According to r2SCAN meta-GGA, monoclinic Fe₂Ca₁₁N₁₀ [Cm] has a mean force-constant self-term for Ca of 125 N/m, a mean force-constant self-term for Fe of 513 N/m and a mean force-constant self-term for N of 175 N/m.

At the r2SCAN meta-GGA level, MgPd6Bi [P4/mmm] shows a N(EF) including spin-orbit coupling of 0.59 per eV per atom.

According to HSE06 hybrid DFT, YRuAl2 [Cmcm] has a frequency of the lowest Γ-point optical mode (negative values denote imaginary frequencies) of 78.23 1/cm.

At the optB88-vdW level, a neutral Sb vacancy (5-fold site) in LaIrRhSb2 [P4/nmm] (30-atom cell, from the pure elements) (remark: doubtful: it includes the strain energy of another functional's geometry) shows a formation energy of 2.93 eV.